Computed values

Compound	Space group	System	Theory	Remark	Result
trigonal W2V3Ti	P-3m1, trigonal	-	DFT (r2SCAN)	-	shear modulus G 84.3 GPa; E 224 GPa; lateral contraction ratio ν 0.33; mass density 10.5 g/cm3; modulus of hydrostatic compression 216 GPa; A^U 0.01
zinc-blende CdTe	F-43m	P on Te's site next to P on Te's site	hybrid DFT (HSE06)	a lower state of P_Te–P_Te(+1) may be missing	magnetic moment (q = +1) 1 Bohr magnetons
tetragonal Bi2AgCa	P4/mmm, tetragonal	-	r2SCAN+rVV10	-	number of electrons in occupied 4d states per Ag atom 9.9; DOS-weighted average of E − EF over occupied Ag 4d states -4.71 eV; number of electrons in occupied 6s states per Bi atom 1.9; DOS-weighted average of E − EF over occupied Bi 6s states -11.03 eV; number of electrons in occupied 6p states per Bi atom 3.8; DOS-weighted average of E − EF over occupied Bi 6p states -2.68 eV
trigonal PuFeSrO6	P-31c, trigonal	-	r2SCAN+U	-	in-plane electron effective mass m*ab 13 m₀; electron effective mass along c 41 m₀
Pd2AuSn	P4/mmm	-	DFT-PBEsol	-	ΔEf -0.4 eV/atom
orthorhombic MnO3	Ama2, orthorhombic	-	DFT (r2SCAN)	-	ΔEf -1.1 eV/atom
calcium titanate-type Al2MgO4	-	(130) surface plane, terminated by MgO over 2 O	DFT (r2SCAN)	-	depth of empty surface states below the conduction band minimum 1.62 eV; direction-averaged surface stress (tensile positive) 4.4 N/m
monoclinic Ni3TiP4O16	Pm, monoclinic	-	r2SCAN+U	-	shear modulus G 55.3 GPa; E 129 GPa; lateral contraction ratio ν 0.17; mass density 3.81 g/cm3; modulus of hydrostatic compression 64.9 GPa; A^U 0.24
orthorhombic Hf2PbSrO6	Imm2, orthorhombic	-	OFR2	-	median of the energy distribution of optical transitions 6.848 eV
trigonal IrPCl2	P3m1, trigonal	-	r2SCAN+rVV10	-	EFG Vzz (P) 8.23 ×10²¹ V/m²; phosphorus electric field gradient (EFG) asymmetry parameter 0.00
orthorhombic InNi2Sr2	Immm, orthorhombic	-	DFT (r2SCAN)	-	saturation magnetisation μ_0M_s 0.016 T; electron spin polarisation at εF -6 %
BaRhSn	P4/nmm	-	DFT (r2SCAN)	-	Ba 5d partial density of states at the Fermi level per eV per Ba atom 0.92; Rh 4d partial density of states at the Fermi level per eV per Rh atom 0.88; Sn 5s partial density of states at the Fermi level per eV per Sn atom 0.021; Sn 5p partial density of states at the Fermi level per eV per Sn atom 0.54